Computed values

According to r²SCAN, MgPd$_2$Al in P4/mmm has a CIELAB lightness L* of 82, a CIELAB a* (+ red, − green) of 7, a yellowness (b*) of 29 and a C*$_{ab}$ of 29.
According to r²SCAN + SOC, Bi$_4$MgO$_8$ in P$\bar{1}$ (remark: The undoped crystal's own electrons and holes change the coefficient by 10 μV/K or more up to 10¹⁹ per cm³ at 900 K, and the second set's often at heavier doping and lower temperature too. Those values hang on the gap, and on giving electrons and holes the same relaxation time. r2SCAN usually makes a gap too narrow. HSE06 gives these bands a gap of 1.68 eV) has a n$_i$ at 600 K of 7.4e+15 per cm³ and a n$_i$ at 900 K of 4.9e+17 per cm³.
At the r²SCAN level, HfCuGe$_2$ in P4/nmm shows a N(E$_F$) including spin-orbit coupling of 0.36 per eV per atom.
At the PET-OMat-S (machine-learned potential) level, Cs$_4$Cu$_3$Ag in Pmm2 (biaxial ε$_∥$ = +1%, (001) plane) shows a lowest ω$_{opt}$(Γ) (< 0 if imaginary) of 19.38 cm^-1.
According to r²SCAN+rVV10, Ba$_4$Co$_2$Se$_4$I$_5$ in I4/m has a minimum Co–Se interatomic distance of 2.33 Å, a minimum Ba–Se interatomic distance of 3.25 Å and a minimum Ba–I interatomic distance of 3.53 Å.
According to r²SCAN, Rh$_3$Te$_2$ in Cmcm has a N(E$_F$) including spin-orbit coupling of 0.63 per eV per atom.
At the r²SCAN and HSE06 level, CuMg$_2$TeO$_6$ in P1 (remark: signs depend on the cell's orientation) shows a piezoelectric charge constant (d$_{11}$) of 0.7 pC/N, a piezoelectric charge constant (d$_{12}$) of 0.3 pC/N, a piezoelectric charge constant (d$_{13}$) of 0.7 pC/N, a piezoelectric charge constant (d$_{14}$) of -4.8 pC/N, a piezoelectric charge constant (d$_{15}$) of 0.1 pC/N and a piezoelectric charge constant (d$_{16}$) of -2.2 pC/N.
According to r²SCAN + SOC, ZrNb3Co8 in P3m1 has a total spin magnetisation (μ₀M_spin) of 0.89 T.
At the r²SCAN level, Pd7AuSb2 in I4/mmm shows a minimum Pd–Sb interatomic distance of 2.63 Å, a minimum Pd–Au interatomic distance of 2.83 Å and a Pd–Pd nearest-neighbor distance of 2.83 Å.
According to HSE06 + SOC, electron carriers in InAlS$_3$ in Cmc2$_1$ has a S (600 K, doping 1e+18 cm⁻³) of -579 uV/K, a S (600 K, doping 1e+19 cm⁻³) of -382 uV/K, a S (600 K, doping 1e+20 cm⁻³) of -198 uV/K and a S (600 K, doping 1e+21 cm⁻³) of -77 uV/K.
According to r²SCAN, TiCrMn in Imma has an absolute value of eQV_zz/h at the chromium nucleus of 5.57 MHz, a highest ν$_{NQR}$(Cr) of 2.87 MHz, an electric field gradient (EFG) V$_{zz}$ at manganese nuclei of -2.52 ×10²¹ V/m², an electric field gradient asymmetry η at the manganese nucleus of 0.67, an absolute value of eQV_zz/h at the manganese nucleus of 20.1 MHz and a highest ν$_{NQR}$(Mn) of 5.63 MHz.
At the r²SCAN level, La$_{10}$Ge$_3$Te$_3$ in P$\bar{6}$2m shows a number of interstitial electrons per formula unit of 0.37.
According to r²SCAN + SOC, mobile holes (h⁺) in C$_2$H$_3$KS$_3$ in P2$_1$/c (remark: The holes are so heavy that they may hop rather than move in bands, which the calculation assumes) has a maximum PF/τ at 300 K of 4.6 ×10¹⁰ W/(m K² s), a maximum PF/τ at 600 K of 3.8 ×10¹⁰ W/(m K² s) and a maximum PF/τ at 900 K of 3.7 ×10¹⁰ W/(m K² s).
According to GGA-PBEsol, LiBSe$_2$ in I$\bar{4}$2d has an atomic volume of 17.5 A^3/atom.
At the r²SCAN level, PuAgCd in P$\bar{6}$m2 shows a number of electrons in occupied 4d states per Cd atom of 9.9 and an occupied Cd 4d band center relative to the Fermi level of -9.15 eV.
According to r²SCAN, Rb3CuO2 in P21/c has an rms vibrational amplitude of O in the a direction at 298 K of 0.155 Å, an rms displacement of O along the b axis at 298 K of 0.159 Å and a u$_{rms}$,∥c(O, 298 K) of 0.180 Å.
According to r²SCAN, SrCuPb in I4$_1$md (cell parameters taken from SrCuGe) has a lowest ω$_{opt}$(Γ) (< 0 if imaginary) of 53.54 cm^-1.
Measurements on ZnSnO3 (R3c) find a band gap of 3.4 eV. At the evGW0 level, LiNbO3-type ZnSnO3 in R3c shows a calculated band-gap energy of 3.92 eV.
At the r²SCAN level, TbCuSi in P6$_3$/mmc shows a bulk modulus of 102 GPa.
At the r²SCAN+rVV10 level, K2MnTe2 in Ibam shows a modulus of rigidity of 8.4 GPa, a tensile modulus of 22.2 GPa, a Poisson's ratio (μ) of 0.32, a density of 3.64 g/cm^3, a bulk modulus of 20.6 GPa and a Ranganathan–Ostoja-Starzewski anisotropy index of 1.1.
At the r²SCAN level, MgHg5SeTe5 in P3m1 (-1.5% uniaxial strain along [1-100]) shows a mean ε$_{trans}$ of 0.538 %.
According to r²SCAN + SOC, CrMn$_3$Ir$_{12}$ in P4/mmm has a total spin magnetisation (μ₀M_spin) of 0.20 T.
According to HSE, TlScS$_2$ in R$\bar{3}$m has a calculated direct band gap of 2.56 eV.
According to HSE, WRu$_3$ in Pm$\bar{3}$m has a calculated band-gap energy of 0.00 eV.